Zr4RhPt in Cmmm by r²SCAN => mean Bader basin volume (Zr) 16.7 Å³, mean Bader basin volume (Rh) 23.1 Å³, mean Bader basin volume (Pt) 25.3 Å³
Sr3Mn2NbO9 in P-3m1 by r2SCAN+U => mean Bader basin volume (Sr) 15.5 Å³, mean Bader basin volume (Mn) 7.0 Å³, mean Bader basin volume (Nb) 8.6 Å³, mean Bader basin volume (O) 12.3 Å³
ZrZnIn in P6_3/mmc by r²SCAN => mean Bader basin volume (Zr) 17.1 Å³, mean Bader basin volume (Zn) 17.7 Å³, mean Bader basin volume (In) 23.5 Å³
Nd2CdGe2 in P4/mbm by r²SCAN => mean Bader basin volume (Nd) 21.7 Å³, mean Bader basin volume (Cd) 26.8 Å³, mean Bader basin volume (Ge) 25.9 Å³
La3Pt13B2 in P6/mmm by r²SCAN => mean Bader basin volume (La) 19.8 Å³, mean Bader basin volume (Pt) 18.6 Å³, mean Bader basin volume (B) 6.4 Å³
Pd20Te7 in R-3 by r²SCAN => mean Bader basin volume (Pd) 16.5 Å³, mean Bader basin volume (Te) 19.2 Å³
titanium aluminide in Pmma by r²SCAN => mean Bader basin volume (Ti) 13.2 Å³, mean Bader basin volume (Al) 19.1 Å³
cesium hexachlorouranate(IV) in P-3m1 by r2SCAN+U => mean Bader basin volume (Cs) 38.9 Å³, mean Bader basin volume (U) 18.8 Å³, mean Bader basin volume (Cl) 34.0 Å³
SrCa3Ga2 in Pmc2_1 by r²SCAN => mean Bader basin volume (Sr) 23.6 Å³, mean Bader basin volume (Ca) 17.8 Å³, mean Bader basin volume (Ga) 54.2 Å³
AgAu15In4 in P4/mmm by r²SCAN => mean Bader basin volume (Ag) 15.4 Å³, mean Bader basin volume (Au) 19.1 Å³, mean Bader basin volume (In) 15.4 Å³
Ag2BO2F in Cmcm by r²SCAN => mean Bader basin volume (Ag) 21.4 Å³, mean Bader basin volume (B) 1.6 Å³, mean Bader basin volume (O) 15.4 Å³, mean Bader basin volume (F) 15.1 Å³
Ca3Cu2In4 in C2/m by r²SCAN => mean Bader basin volume (Ca) 14.9 Å³, mean Bader basin volume (Cu) 23.8 Å³, mean Bader basin volume (In) 31.2 Å³
C22H12Cl2 in P2_1/c by r2SCAN+rVV10 => mean Bader basin volume (C) 10.2 Å³, mean Bader basin volume (H) 6.8 Å³, mean Bader basin volume (Cl) 29.2 Å³
YAg2ScSe4 in P2/m by r²SCAN => mean Bader basin volume (Ag) 19.7 Å³, mean Bader basin volume (Y) 14.9 Å³, mean Bader basin volume (Sc) 11.2 Å³, mean Bader basin volume (Se) 29.9 Å³
Sr2Ir2Ga2B in C2/m by r²SCAN => mean Bader basin volume (Sr) 19.1 Å³, mean Bader basin volume (Ir) 27.6 Å³, mean Bader basin volume (Ga) 21.1 Å³, mean Bader basin volume (B) 11.2 Å³
54R-zinc(II) sulfide by r²SCAN => mean Bader basin volume (Zn) 13.1 Å³, mean Bader basin volume (S) 26.0 Å³